Within r2SCAN, La2PdPt (P21/m) is found to have a bare Drude plasma energy of 4.62 eV, a lowest bare plasma energy over all polarisations of 4.03 eV, a first (lowest) plasmon energy of 10.96 eV, a solar absorptance at zero transmittance of 46 %, a fraction of daylight transmitted by a 10-nm-thick film of 34 % and a width of the photon-energy range with hyperbolic dispersion of 0.00 eV. YScFe4 (F-43m) was studied in PBEsol, where its smallest principal value of the phonon-limited resistivity tensor at 300 K equals 23.21 micro-ohm cm, its mean spin polarization of the phonon-limited electrical conductivity equals -7 %, its absolute value of the average spin polarisation of the phonon-limited current equals 7 % and its highest spin polarisation of the phonon-limited conductivity along any direction equals 7 %.